Computed values

1. SrB5C2N2H3 [Cmc2_1, no. 36]: r2SCAN magnetic moment per formula unit 0.00 μB
2. Ce2AgAuSi2 [P3m1, no. 156]: PBEsol+SOC (remark: another spin order may be lower) net magnetisation 1.76 μB per formula unit
3. CaCoO2 [Cmmm, no. 65]: PBEsol (remark: another spin order may be lower) magnetic moment 2.0 μB/formula unit
4. Rh2CoSi [I4/mmm, no. 139]: HSE06 (remark: another spin order may be lower) total magnetic moment 2.33 μB per formula unit